According to optB88-vdW, PtGeS (space group #198) has a conventional cell volume (Z = 4) of 213.1 Å³.